Task: estimate the r²SCAN shifted to the HSE06 gap result for K7BaY2B15O30 (R32).
Answer: direct absorption onset at α = 1 μm⁻¹ 6.87 eV, theoretical absorption threshold measured from the band-gap energy 0.69 eV, direct absorption onset at α = 10 μm⁻¹ 7.82 eV, direct absorption coefficient at 589 nm 0.00 per μm and ideal PCE at 0.5 μm absorber thickness (direct transitions only) 0.0 %

Task: estimate the r²SCAN shifted to the HSE06 gap + spin-orbit coupling result for C12H19BiCl2N2 (P-1).
Answer: direct absorption onset at α = 1 μm⁻¹ 4.38 eV, theoretical absorption threshold measured from the band-gap energy 0.00 eV, direct absorption onset at α = 10 μm⁻¹ 4.43 eV, direct absorption coefficient at 589 nm 0.00 per μm and ideal PCE at 0.5 μm absorber thickness (direct transitions only) 0.0 %

Task: estimate the r²SCAN shifted to the HSE06 gap result for KCN4HO5 (#9).
Answer: direct absorption onset at α = 1 μm⁻¹ 4.54 eV, theoretical absorption threshold measured from the band-gap energy 0.03 eV, direct absorption onset at α = 10 μm⁻¹ 4.58 eV, direct absorption coefficient at 589 nm 0.00 per μm and ideal PCE at 0.5 μm absorber thickness (direct transitions only) 0.0 %

Task: estimate the r²SCAN shifted to the HSE06 gap result for BiScV2O8 (P-3m1).
Answer: direct absorption onset at α = 1 μm⁻¹ 4.25 eV, theoretical absorption threshold measured from the band-gap energy 0.27 eV, direct absorption onset at α = 10 μm⁻¹ 4.40 eV, direct absorption coefficient at 589 nm 0.00 per μm and ideal PCE at 0.5 μm absorber thickness (direct transitions only) 0.0 %

Task: estimate the r²SCAN+rVV10 shifted to the HSE06 gap result for Rb5Cl2F3 (#12).
Answer: direct absorption onset at α = 1 μm⁻¹ 6.68 eV, theoretical absorption threshold measured from the band-gap energy 0.11 eV, direct absorption onset at α = 10 μm⁻¹ 7.65 eV, direct absorption coefficient at 589 nm 0.00 per μm and ideal PCE at 0.5 μm absorber thickness (direct transitions only) 0.0 %

Q: What does r²SCAN shifted to the HSE06 gap give for RbTl2Al3F12 (R-3m)?
A: The direct absorption onset at α = 1 μm⁻¹ is 6.86 eV, the theoretical absorption threshold measured from the band-gap energy is 0.04 eV, the direct absorption onset at α = 10 μm⁻¹ is 6.86 eV, the direct absorption coefficient at 589 nm is 0.00 per μm and the ideal PCE at 0.5 μm absorber thickness (direct transitions only) is 0.0 %.

Q: What does r²SCAN+rVV10 shifted to the HSE06 gap give for C13H15BrF4N2 (#9)?
A: The direct absorption onset at α = 1 μm⁻¹ is 4.20 eV, the theoretical absorption threshold measured from the band-gap energy is 0.07 eV, the direct absorption onset at α = 10 μm⁻¹ is 5.14 eV, the direct absorption coefficient at 589 nm is 0.00 per μm and the ideal PCE at 0.5 μm absorber thickness (direct transitions only) is 0.0 %.

Task: estimate the r²SCAN+rVV10 shifted to the HSE06 gap result for SrMo2O5(SeO3)2 (P-1).
Answer: direct absorption onset at α = 1 μm⁻¹ 3.85 eV, theoretical absorption threshold measured from the band-gap energy 0.16 eV, direct absorption onset at α = 10 μm⁻¹ 4.31 eV, direct absorption coefficient at 589 nm 0.00 per μm and ideal PCE at 0.5 μm absorber thickness (direct transitions only) 0.2 %